DFT results

r²SCAN+rVV10 gives RbSiH<sub>2</sub>F<sub>3</sub> [No. 160] a total magnetic moment per atom of 0.0 μ_B/atom. DFT (LDA) gives Co<sub>3</sub>NiCu<sub>2</sub> [No. 99] (+0.5% biaxial strain in the (001) plane) a total magnetic moment per atom of 0.9 μ_B/atom. DFT-r2SCAN gives ZnIn5Sn2O12 [I212121] a total magnetic moment per atom of 0.0 μ_B/atom. vdW-DF gives MnFe3PtPd [Pmm2] a total magnetic moment per atom of 2.1 μ_B/atom. r²SCAN+rVV10 gives CdIn<sub>2</sub>GeN<sub>4</sub> [No. 31] a total magnetic moment per atom of 0.0 μ_B/atom. DFT-r2SCAN gives Ti<sub>3</sub>Rh<sub>4</sub>As<sub>4</sub> [No. 6] a total magnetic moment per atom of 0.0 μ_B/atom. DFT-PBEsol gives Hf<sub>2</sub>AlGe [No. 38] a total magnetic moment per atom of 0.0 μ_B/atom. r²SCAN+U gives Cs<sub>5</sub>Fe<sub>3</sub>O<sub>6</sub> [No. 19] a total magnetic moment per atom of 0.2 μ_B/atom. DFT-r2SCAN predicts that K2ScPaS4 [P2/m] has a total magnetic moment per atom of 0.0 μ_B/atom. DFT-r2SCAN gives CrFePt2Pd2Cu2 [C222] (remark: not the ground state) a total magnetic moment per atom of 0.9 μ_B/atom. DFT-HSE06 predicts that cubic antiperovskite lithium oxide chloride has a total magnetic moment per atom of 0.0 μ_B/atom. r²SCAN+rVV10 gives V<sub>2</sub>CrRh<sub>5</sub> [No. 44] (remark: doubtful) a total magnetic moment per atom of 0.3 μ_B/atom. r²SCAN+rVV10 predicts that RuBr<sub>3</sub> (ruthenium tribromide) [No. 193] has a total magnetic moment per atom of 0.1 μ_B/atom. r²SCAN+rVV10 predicts that Tl2CuI2Cl2 [I4/mmm] has a total magnetic moment per atom of 0.1 μ_B/atom. DFT-r2SCAN gives LaNi<sub>2</sub>As<sub>2</sub> [No. 44] a total magnetic moment per atom of 0.0 μ_B/atom. DFT-r2SCAN predicts that Cr<sub>2</sub>NiPd<sub>8</sub> [No. 12] has a total magnetic moment per atom of 0.0 μ_B/atom. DFT-r2SCAN predicts that Bi<sub>2</sub>O<sub>3</sub> (bismuth trioxide) [No. 77] has a total magnetic moment per atom of 0.0 μ_B/atom. DFT-r2SCAN gives NaY<sub>2</sub>S<sub>3</sub> [No. 164] a total magnetic moment per atom of 0.0 μ_B/atom. r²SCAN+rVV10 gives Sm<sub>2</sub>InGe<sub>2</sub> [No. 127] (remark: 4f moments left out) a total magnetic moment per atom of 0.0 μ_B/atom. DFT-PBEsol gives the (100) surface of ScCoFeGe2 [I-4m2] (3.9 Å film) a total magnetic moment per atom of 0.4 μ_B/atom. r²SCAN+rVV10 predicts that BiCuVO<sub>6</sub> [No. 2] (remark: the magnetic order is undecided) has a total magnetic moment per atom of 0.0 μ_B/atom. r²SCAN+U predicts that SmMoO<sub>3</sub> [No. 148] (remark: 4f moments left out) has a total magnetic moment per atom of 0.0 μ_B/atom. r²SCAN+U gives Np2AmO6 [P-3m1] a total magnetic moment per atom of 1.2 μ_B/atom. DFT-r2SCAN predicts that rutile molybdenum(IV) oxide [No. 136] (+1.5% biaxial strain in the (110) plane) has a total magnetic moment per atom of 0.7 μ_B/atom.